Calculated properties

We ran DFT-PBEsol on wurtzite carborundum and found that its volume of the unit cell (4 atoms) is 41.34 Å³.

When Sc2GaAl2Sb5 (Cc) is calculated with PET-OMat-S+D3(BJ) (machine-learned potential), the volume of the unit cell (40 atoms) is 1245 Å³.

When Ga₂AlAs₂Sb (P3m1) is calculated with DFT-r2SCAN, the volume of the unit cell (6 atoms) is 148.8 Å³.

We ran PET-MAD-S 1.6 (machine-learned potential) on Si₂Te₃S (C2) and found that its volume of the unit cell (12 atoms) is 375.4 Å³ and its volume per atom is 31.29 Å³.